compound & symmetry & case & functional & result & observed \\
\hline
BiGaO$_{3}$ & R3c & - & r2SCAN & elastic constant (C11) 246 GPa; elastic constant (C12) 125 GPa; elastic constant (C13) 40.2 GPa; elastic constant (C33) 184 GPa; elastic constant (C44) 35.9 GPa; elastic constant (C14) 36.7 GPa & - \\
K$_{2}$Cd$_{3}$Te$_{4}$ & Pnma & - & HSE06 & computed band gap 2.36 eV & K2Cd3Te4 (phase not stated): band gap 2.26 eV \\
SrAcNpN$_{4}$ & I4mm & - & r2SCAN & nearest neighbours (Np–N) 2.01 Å; nearest neighbours (Ac–N) 2.54 Å; nearest neighbours (Sr–N) 2.59 Å & - \\
Ba$_{4}$P$_{2}$Se & I4$_{1}$/amd & - & r2SCAN+rVV10 & gap slope with pressure -19.9 meV/GPa; computed gap slope with log volume 0.40 eV; computed least direct gap slope with log volume 0.40 eV; hydrostatic bulk modulus 20.1 GPa & - \\
Sb$_{2}$S$_{3}$ & P-1 & P dopant on a S site (P$_\text{S}$), on the 2i (0.28, 0.43, 0.61) site & r2SCAN+rVV10 with HSE06 band edges & zero phonon line (electron capture at charge 0) 1.46 eV; relaxation energy (electron capture at charge 0) 0.52 eV; mean phonon energy (electron capture at charge 0) 20 meV; classical barrier to nonradiative capture (electron capture at charge 0) 0.43 eV; emission peak if radiative (electron capture at charge 0) 0.94 eV; emission width at 300 K (electron capture at charge 0) 0.40 eV & - \\
Zn$_{3}$As$_{2}$ & P-3m1 & - & PBEsol & density of states within about 0.2 eV of the Fermi level 0.236 states/eV per atom & - \\
La$_{2}$CoGeO$_{6}$ & R-3 & - & r2SCAN+U & electron mass (in the ab plane) 23 m_e; electron mass (along c) 12 m_e & - \\
Hf$_{6}$Pd$_{16}$Al$_{7}$ & Fm-3m & (331) face & r2SCAN & surface energy 1.79 J/m2 & - \\